Computed values

Formula & Space group & Theory & Result \\
\hline
YSiGe & P6$_3$/mmc & PET-OMat-S (machine-learned potential) & cell volume V 123.2 Å³; number of formula units Z 2 \\
cubic cesium silver bismuth chloride & - & LAK & unit cell volume 1292 Å³; number of atoms in the cell 40 \\
Ag4Pb & R-3m & MACE-MPA-0 (machine-learned potential) & unit cell volume (hexagonal axes, Z = 3) 313.6 Å³ \\
Ba$_2$ZrS$_4$ & I4/mmm & r2SCAN+rVV10 & volume of the conventional unit cell 387.7 Å³; number of atoms in the cell 14 \\
cesium hexafluorosilicate (Cs$_2$SiF$_6$) & Fm-3m & r2SCAN+rVV10 & cell volume V 676.8 Å³; number of formula units Z 4 \\
CsCl-type lithium chloride & - & DFT (PBE) & unit-cell volume 35.18 Å³; number of formula units Z 1 \\
Zr$_4$PbGe & Imma & DFT-LDA & cell volume 496.3 Å³; number of atoms in the cell 24 \\
potassium hydride (KH) & R3m & TPSS & unit cell volume (hexagonal axes) 274.6 Å³; number of formula units Z 6 \\
NaLa2Cu3P3 & P63/mmc & r2SCAN meta-GGA & volume of the conventional unit cell 349.2 Å³; number of atoms in the cell 18 \\
LuCd$_2$F$_7$ & Aem2 & r2SCAN meta-GGA & unit cell volume 493.2 Å³; number of formula units Z 4 \\
VGe2 & P6222 & DFT-LDA & unit cell volume (Z = 3) 124.7 Å³ \\
YSiO$_2$N & Pnma & r2SCAN meta-GGA & cell volume 191.2 Å³; number of atoms in the cell 20 \\
RhPdCu & P4/nmm & r2SCAN meta-GGA & unit-cell volume 80.70 Å³; number of formula units Z 2 \\
CrRh & C2/m & r2SCAN meta-GGA & volume of the unit cell (Z = 4) 108.9 Å³; volume per atom 13.61 Å³ \\
Fe2WO6 & P42/mnm & DFT (PBE) & cell volume V 194.2 Å³; number of formula units Z 2 \\
Sc$_2$Ru$_4$GaZn & P4/mmm & r2SCAN meta-GGA & unit cell volume (8 atoms) 118.7 Å³ \\
body-centered cubic tantalum & - & PET-OMat-S (machine-learned potential) & conventional cell volume 36.50 Å³; number of atoms in the cell 2 \\
ZrSnTe$_4$ & P2/m & rev-vdW-DF2 & unit cell volume 190.5 Å³; number of atoms in the cell 6 \\
MgAl & R-3m & MS2 & unit-cell volume (hexagonal axes) 115.3 Å³; number of atoms in the cell 6 \\
laflammeite (Pd$_3$Pb$_2$S$_2$) & - & r2SCAN meta-GGA & volume of the conventional unit cell (28 atoms) 593.0 Å³ \\
ordered W$_{0.5}$Mo$_{0.5}$Si$_2$ & C2/m & PET-MAD-S 1.6 (machine-learned potential) & conventional cell volume 159.7 Å³; number of atoms in the cell 12 \\
Hf2NbHS6 & R3m & r2SCAN+D4 & unit cell volume (hexagonal axes, Z = 3) 586.8 Å³ \\
Cu4Ni & I4/mmm & DFT-LDA & conventional cell volume (Z = 2) 106.8 Å³ \\
Na$_2$Cu$_2$HfSe$_4$ & C2/m & r2SCAN meta-GGA & unit cell volume 374.6 Å³; number of atoms in the cell 18; volume per atom 20.81 Å³ \\
Hf$_2$BTe & R-3m & DFT-LDA & unit cell volume (hexagonal axes) 215.6 Å³; number of formula units Z 3 \\
SrPb$_4$SeS$_4$ & Imm2 & PET-OMat-S (machine-learned potential) & conventional cell volume (20 atoms) 558.2 Å³ \\
AlTiPt6 & P4/mmm & r2SCAN-L & volume of the unit cell 121.6 Å³; number of formula units Z 1 \\
Mo$_2$HfVN$_4$ & R3m & SevenNet-l3i5 (machine-learned potential) & unit cell volume (hexagonal axes, 24 atoms) 245.3 Å³ \\
Pd$_{13}$Te$_3$ & Fd-3m & r2SCAN meta-GGA & conventional cell volume (Z = 8) 2092 Å³; volume per atom 16.34 Å³ \\
Li5IrO4 & C2/m & DFT (PBEsol) & cell volume V 199.4 Å³; number of formula units Z 2; volume per atom 9.968 Å³ \\
SrScAu$_2$ & Fm-3m & r2SCAN meta-GGA & unit cell volume (Z = 4) 369.8 Å³ \\
BaPd$_5$ & P6/mmm & r2SCAN meta-GGA & cell volume 116.2 Å³; number of atoms in the cell 6 \\